First-principles data

SrCaZnBi2 (Cmc21) | r2SCAN+SOC | r²SCAN bandgap including SOC 0.00 eV
lead bismuth tantalum oxide (Pb2BiTaO6) (R-3) | r2SCAN+SOC | r²SCAN bandgap including SOC 1.97 eV
Ag2P2O5F2 (C2/c) | r2SCAN+SOC | r²SCAN bandgap including SOC 2.49 eV
bismuth scandium niobium oxide (BiSc2NbO8) (Cmmm) | r2SCAN+SOC | r²SCAN bandgap including SOC 0.92 eV
SrAgSCl (R-3m) | r2SCAN+SOC | r²SCAN bandgap including SOC 2.14 eV
cesium rubidium iridium bromide (Cs2RbIrBr6) (Fm-3m) | r2SCAN+SOC | r²SCAN bandgap including SOC 1.86 eV
CsRb4CuSb2 (R-3m) | r2SCAN+SOC | r²SCAN bandgap including SOC 1.27 eV
cesium lithium arsenide (Cs5LiAs2) (P6_3/mmc) | r2SCAN+SOC | r²SCAN bandgap including SOC 0.42 eV
TlBa2Nb3O10 (P4/mmm) | r2SCAN+SOC | r²SCAN bandgap including SOC 1.93 eV
copper gallium aluminum sulfide (Cu2GaAlS4) (I-4) | r2SCAN+SOC | r²SCAN bandgap including SOC 1.70 eV
Ba6RhP2Br3 (C2/m) | r2SCAN+SOC | r²SCAN bandgap including SOC 1.81 eV
rubidium titanium chloride (RbTiCl5) (Imm2) | r2SCAN+SOC | r²SCAN bandgap including SOC 2.64 eV
C7H6BrN3O (P-1) | r2SCAN+SOC | r²SCAN bandgap including SOC 3.12 eV
gold indium gallium oxide (Au2InGaO6) (C2/c) | r2SCAN+SOC | r²SCAN bandgap including SOC 1.44 eV
CaSrAsBr (R3m) | r2SCAN+SOC | r²SCAN bandgap including SOC 1.65 eV